With DFT (r2SCAN), we obtain for β-Ta<sub>3</sub>Ge a mean Bader charge (Ta) of 0.50 e and a mean Bader charge (Ge) of -1.51 e. With DFT (r2SCAN), we obtain for NaCeAu2P2 [P-3m1] a reflectance (450 nm) of 41 %, a reflectance (550 nm) of 43 %, a reflectance (633 nm) of 43 % and a reflectance (650 nm) of 43 %. With r²SCAN + SOC, we obtain for trigonal SrNbSbO<sub>6</sub> [P-31c] a r2SCAN gap with the coupling of 3.35 eV. With DFT (r2SCAN), we obtain for Ca2RhSnO6 [P2_1/c] (for T = 600 K) a frequency below which heat is carried in 100 nm grains (50%) of 86 cm-1 and a frequency below which heat is carried in 100 nm grains (90%) of 243 cm-1. Calculations on orthorhombic Zr<sub>2</sub>Pd<sub>3</sub>Si<sub>4</sub> [Cmce] with DFT (r2SCAN) yield a permittivity at 633 nm (ε1) of 4.4 and a permittivity at 633 nm (ε2) of 19. Calculations on SmPd2Ge2 [#139] with DFT (r2SCAN) yield an electrons per atom (filled shells, Ge 4p) of 2.9 and a band centre from the Fermi level (filled shells, Ge 4p) of -3.39 eV. With DFT (r2SCAN), we obtain for Zn6GaAl12 [R-3] a bulk modulus of 88 GPa. With DFT (r2SCAN), we obtain for NbV2Mo3 [P4/mmm] a shear modulus of 63.7 GPa, a Young's modulus of 175 GPa, a Poisson ratio of 0.37, a density of 8.85 g/cm³, a hydrostatic bulk modulus of 232 GPa and a universal anisotropy index of 1.5. Calculations on trigonal BaSr<sub>2</sub>Ti<sub>3</sub>O<sub>9</sub> [P-3m1] (+1.6% uniaxial strain along [11-20]) with DFT (r2SCAN) yield a lattice constant a of 5.584 Å, a lattice constant c of 6.801 Å, a density of 5.374 g/cm³, a mean distance to the nearest neighbour of 2.130 Å, a shortest distance from Ba to its first shell of neighbours of 2.792 Å and a longest distance from Ba to its first shell of neighbours of 2.833 Å. Calculations on monoclinic TlUCl<sub>4</sub> [C2/c] with r²SCAN+U shifted to the HSE06 gap yield a refractive index at 589 nm (along c) of 1.01, a refractive index at 589 nm (perpendicular to the bc plane) of 1.99 and a refractive index at 589 nm (along b) of 2.01. With hybrid DFT (HSE06), we obtain for TiNi6Si [P4/mmm] an elastic constant C33 of 316.1 GPa, an elastic constant C44 of 143.3 GPa, a Poisson's ratio (Hill average) of 0.292, a longitudinal speed of sound in a polycrystal of 6.686 km/s, a transverse speed of sound in a polycrystal of 3.625 km/s and an elastic Debye temperature of 544.1 K. With DFT (r2SCAN), we obtain for hexagonal ZrPtGa [P-62m] a unscreened plasma energy of free electrons of 3.22 eV, a least unscreened plasma energy over polarisations of 0.84 eV, a lowest plasmon of 15.54 eV, a sunlight absorbed by an opaque piece of 46 %, a daylight through a 10 nm film of 16 % and a width of hyperbolic range of 0.53 eV. Calculations on monoclinic ordered Mg<sub>0.5</sub>Hg<sub>0.5</sub>Se [Cm] (at 300 K) with r²SCAN+rVV10 yield a lattice thermal conductivity of 0.77 W/(m K), an isotopically pure lattice thermal conductivity of 0.78 W/(m K), a lattice thermal conductivity in 100 nm grains of 0.63 W/(m K), a lattice thermal diffusivity of 0.54 mm²/s, an isochoric heat capacity of 1.43 MJ/(m³ K) and a heat capacity weighted anharmonic linewidth percent of frequency of 6.0. With DFT (r2SCAN), we obtain for tetragonal NdPuZn<sub>2</sub>Sb<sub>2</sub>O<sub>2</sub> [P4mm] a formation energy of -1.75 eV/atom. Calculations on tetragonal BaMgRhIn<sub>2</sub> [P4/mmm] with DFT (r2SCAN) yield a quadrupole coupling size (Mg) of 17.9 MHz, a highest NQR line (Mg) of 5.36 MHz, a field gradient Vzz (Rh) of 1.73 ×10²¹ V/m², a field gradient's asymmetry (Rh) of 0.00, a field gradient Vzz (In) of -28.2 ×10²¹ V/m² and a field gradient's asymmetry (In) of 0.34. Calculations on rhombohedral PdPt<sub>2</sub>As<sub>2</sub> [R-3m] (on the lattice of PdPt2Sb2) with PBEsol+DMFT yield a calculated band gap of 0.00 eV. With DFT (r2SCAN), we obtain for a (001) slab of trigonal CuZn<sub>18</sub>W<sub>17</sub>N<sub>36</sub> [P3m1] a surface energy of 1.60 J/m2. Calculations on AlB4N5 [I-4m2] with PET-OMAD-S (machine-learned potential) yield a lowest optical phonon at the zone centre (negative if imaginary) of 211.6 cm⁻¹. Calculations on orthorhombic La<sub>3</sub>Y<sub>2</sub>In<sub>3</sub> [Immm] with DFT (r2SCAN) yield a formation energy of -0.47 eV/atom. With DFT (r2SCAN), we obtain for CaPtP [Pmc21] an elongation of the equilibrium shape of 1.09, a flatness of the equilibrium shape of 1.032, a share of the equilibrium shape on its main form of face of 29 %, a mean surface energy of the equilibrium shape of 1.19 J/m², a formation energy of a 5 nm particle of -1.105 eV per atom and a sphericity of the equilibrium shape of 0.95. Calculations on monoclinic HgCo<sub>2</sub>Cl<sub>6</sub> [C2/c] with r²SCAN+U+rVV10 yield a calculated band gap of 2.71 eV. With rVV10, we obtain for Zr2MnFeIr2Al2 [P-4m2] a formation energy of -0.61 eV/atom. Calculations on SrCa3Ge2 [Pmc21] with DFT (r2SCAN) yield an elastic constant (C44) of 21.8 GPa, an elastic constant (C55) of 31.6 GPa and an elastic constant (C66) of 22.9 GPa. With DFT-LDA, we obtain for tetragonal LiAgPbN<sub>2</sub> [P-4m2] (remark: doubtful: it includes the strain energy of another functional's geometry) a formation energy of 0.48 eV/atom.